DFT results

When As1 Ca4 O1 Sb1 in I4mm, tetragonal is calculated with r2SCAN (remark: signs depend on the cell's orientation), the piezoelectric coefficient e15 is 0.00 C/m², the piezoelectric coefficient e31 is -0.04 C/m² and the piezoelectric coefficient e33 is 0.88 C/m².
When MgZnS2 in Pna21 is calculated with r2SCAN (remark: signs depend on the cell's orientation), the piezoelectric coefficient e15 is -0.18 C/m², the piezoelectric coefficient e24 is -0.16 C/m², the piezoelectric coefficient e31 is -0.21 C/m², the piezoelectric coefficient e32 is -0.22 C/m² and the piezoelectric coefficient e33 is 0.41 C/m².